Computed values

## CdHgZn2Te4 in R3m
PET-MAD-S 1.6+D3(BJ) (machine-learned potential) results
volume of the conventional unit cell (hexagonal axes, 24 atoms): 749.6 Å³

## monoclinic ScSb3Se4Te2 in Pm, monoclinic
HSE06+D3 results
conventional cell volume: 281.6 Å³
number of atoms in the cell: 10
volume per atom: 28.16 Å³